Sc3NS2 (space group P-3m1) by DFT (r2SCAN) => volume 15.4 Å³ per atom
Ba3PaO6 (space group R-3) by DFT (r2SCAN) => states at the Fermi level 0.44 per eV per atom